When HgSeTeZn (space group Pmn2₁, #31) is calculated with PET-OMAD-S (machine-learned potential), the cell volume is 223.2 Å³ and the number of atoms in the cell is 8.

When GeSi₈Sn (space group Cm, #8) is calculated with DFT (r2SCAN), the cell volume V (20 atoms) is 431.8 Å³ and the volume per atom is 21.59 Å³.